DFT results

Compound & Space group & Method & Result \\
\hline
orthorhombic Li11N5Sr2 & Cmmm & r2SCAN & conventional cell volume 474.8 Å³; number of formula units Z 2 \\
tetragonal Cl12Fe3Rb4 & I4/mmm & HSE06 & cell volume V 1037 Å³; number of atoms in the cell 38; volume per atom 27.30 Å³ \\
monoclinic Mo3S8W & Pm & LDA & unit cell volume 205.8 Å³; number of formula units Z 1 \\
Ba2MgAl7 & P-4m2 & r2SCAN & unit cell volume 243.6 Å³; number of formula units Z 1 \\